First-principles data

DFT (r2SCAN) predicts that FeNi2Nb (P4/mmm) has a magnetic moment per atom of 0.5 Bohr magnetons per atom.
DFT-PBEsol predicts that Ag3Cu2Ni6Ir (Immm) has a magnetic moment per atom of 0.2 Bohr magnetons per atom.